{"formula": "HfMo4Se10", "sg": "P-3m1", "case": "on the lattice of HfSn4Se10", "xc": "PBEsol+DMFT", "electronic specific heat coefficient C_el/T [mJ/(mol K²)]": 69.91}
{"formula": "hexagonal Ta₂VCo₃", "sg": "P6₃/mmc", "xc": "PBEsol+DMFT", "electronic specific heat coefficient C_el/T [mJ/(mol K²)]": 17.568}